Pt3CuB (R-3m) | r²SCAN | energy above hull 14 meV/atom | cohesive energy 5.66 eV/atom | states at Fermi level 0.48 per eV per atom | unenhanced Sommerfeld coefficient 5.65 mJ/(mol K²) | density 15.84 g/cm³ | formation energy with spin-orbit coupling -0.207 eV/atom
Nb3RuPt2 (Pmma) | r²SCAN | energy above hull 79 meV/atom | cohesive energy 6.66 eV/atom | states at Fermi level 0.74 per eV per atom | unenhanced Sommerfeld coefficient 10.56 mJ/(mol K²) | density 13.19 g/cm³ | formation energy with spin-orbit coupling -0.494 eV/atom
Mg3TiPt4 (P4/mmm) | r²SCAN | energy above hull 10 meV/atom | cohesive energy 5.00 eV/atom | states at Fermi level 0.40 per eV per atom | unenhanced Sommerfeld coefficient 7.44 mJ/(mol K²) | density 12.07 g/cm³ | formation energy with spin-orbit coupling -0.900 eV/atom
SrAg6In6 (Immm) | r²SCAN | energy above hull 0.0 meV/atom | cohesive energy 2.78 eV/atom | states at Fermi level 0.32 per eV per atom | unenhanced Sommerfeld coefficient 9.9 mJ/(mol K²) | density 8.47 g/cm³
U3Ni2P4 (C2/m) | r²SCAN | energy above hull 86 meV/atom | cohesive energy 5.40 eV/atom | states at Fermi level 0.73 per eV per atom | unenhanced Sommerfeld coefficient 15.57 mJ/(mol K²) | density 9.86 g/cm³ | formation energy with spin-orbit coupling -1.053 eV/atom
Ca8IrPd2 (C2/m) | r²SCAN | energy above hull 76 meV/atom | cohesive energy 3.26 eV/atom | states at Fermi level 0.55 per eV per atom | unenhanced Sommerfeld coefficient 14.2 mJ/(mol K²) | density 3.86 g/cm³ | formation energy with spin-orbit coupling -0.342 eV/atom
Ni2CuSi (Fm-3m) | r²SCAN | energy above hull 65 meV/atom | cohesive energy 4.80 eV/atom | states at Fermi level 0.49 per eV per atom | unenhanced Sommerfeld coefficient 4.60 mJ/(mol K²) | density 8.09 g/cm³
La2YAl2 (Immm) | r²SCAN | energy above hull 42 meV/atom | cohesive energy 4.18 eV/atom | states at Fermi level 0.58 per eV per atom | unenhanced Sommerfeld coefficient 6.85 mJ/(mol K²) | density 4.91 g/cm³
Pt4GaSb (P4/mmm) | r²SCAN | energy above hull 28 meV/atom | cohesive energy 5.12 eV/atom | states at Fermi level 0.29 per eV per atom | unenhanced Sommerfeld coefficient 4.14 mJ/(mol K²) | density 15.02 g/cm³ | formation energy with spin-orbit coupling -0.390 eV/atom
MnPd12Zn3 (P4/mmm) | r²SCAN | energy above hull 39 meV/atom | cohesive energy 3.88 eV/atom | states at Fermi level 0.98 per eV per atom | unenhanced Sommerfeld coefficient 36.8 mJ/(mol K²) | density 10.87 g/cm³
VFe4Pd15 (P4/mmm) | r²SCAN | energy above hull 7 meV/atom | cohesive energy 4.42 eV/atom | states at Fermi level 0.52 per eV per atom | unenhanced Sommerfeld coefficient 24.6 mJ/(mol K²) | density 10.78 g/cm³
Zr4CuC2N (R-3m) | r²SCAN | energy above hull 90 meV/atom | cohesive energy 6.84 eV/atom | states at Fermi level 0.50 per eV per atom | unenhanced Sommerfeld coefficient 9.44 mJ/(mol K²) | density 6.82 g/cm³